DFT results

| crystal | space group | functional | result |
|---|---|---|---|
| Ba2Cd4InSi3 | P-4m2 | r²SCAN | unit-cell volume (10 atoms) 252.5 Å³ |
| Co2P2Y | P4/nmm | r²SCAN | unit-cell volume (Z = 2) 137.4 Å³ |
| CoCuTa2 | P4/mmm | PET-OMat-S (machine-learned potential) | unit-cell volume 58.54 Å³; number of atoms in the cell 4 |
| KNiO2 | P-1 | r2SCAN+U | unit-cell volume 355.9 Å³; number of formula units Z 6 |
| Li5ScCl8 | Cmmm | r²SCAN | unit-cell volume (Z = 2) 551.9 Å³; volume per atom 19.71 Å³ |
| CoFe2Pd8 | C2/m | GGA-PBEsol | unit-cell volume (Z = 2) 303.0 Å³ |
| AsIn3S3 | Cm | r2SCAN+rVV10 | unit-cell volume (14 atoms) 382.8 Å³ |
| SrCa2P2 | P-3m1 | LAK | unit-cell volume 144.4 Å³; number of formula units Z 1 |
| WTe2 | Pmn21 | vdW-DF3-opt2 | unit-cell volume 310.3 Å³; number of atoms in the cell 12; volume per atom 25.86 Å³ |
| Cs2GeH6 | Fm-3m | PET-MAD-S 1.6+D3(BJ) (machine-learned potential) | unit-cell volume 630.5 Å³; number of atoms in the cell 36; volume per atom 17.51 Å³ |
| TaNbO5 | P2/m | GGA-PBEsol | unit-cell volume 171.8 Å³; number of formula units Z 2 |
| InLuPd4 | F-43m | GGA-PBEsol | unit-cell volume 413.4 Å³; number of atoms in the cell 24 |
| GaMgScZn | Pmmm | PET-OMat-S (machine-learned potential) | unit-cell volume 73.83 Å³; number of atoms in the cell 4 |
| MnNi4Pd2Pt | P4/mmm | MACE-MPA-0 (machine-learned potential) | unit-cell volume 104.6 Å³; number of formula units Z 1 |
| BiS2Sc6Se3 | C2/m | r²SCAN | unit-cell volume (24 atoms) 494.9 Å³ |
| AlHf4InPt4Sb2 | I-4 | vdW-DF-cx | unit-cell volume 501.3 Å³; number of atoms in the cell 24; volume per atom 20.89 Å³ |
| Mg2O7V2 | P21/c | r²SCAN | unit-cell volume (22 atoms) 264.9 Å³ |
| N4NbTiZr2 | P-6m2 | PET-MAD-S 1.6 (machine-learned potential) | unit-cell volume 88.50 Å³; number of formula units Z 1 |
| (C4H6O4)(CH4ON2) | P-1 | r2SCAN+rVV10 | unit-cell volume (44 atoms) 397.3 Å³; volume per atom 9.030 Å³ |
| Ag2Na2Se4Ti | C222 | MACE-MPA-0 (machine-learned potential) | unit-cell volume 486.6 Å³; number of atoms in the cell 18 |
| OsIn3 | P42/mnm | r²SCAN | unit-cell volume 363.8 Å³; number of atoms in the cell 16 |
| Bi2CaOS3 | Cm | HSE | unit-cell volume 351.2 Å³; number of atoms in the cell 14; volume per atom 25.09 Å³ |
| BeN2Ti | P-6m2 | PBE+D3(BJ) | unit-cell volume 44.16 Å³; number of atoms in the cell 4; volume per atom 11.04 Å³ |
| AlFe3Ti2 | P4/mmm | WC | unit-cell volume (Z = 1) 73.06 Å³; volume per atom 12.18 Å³ |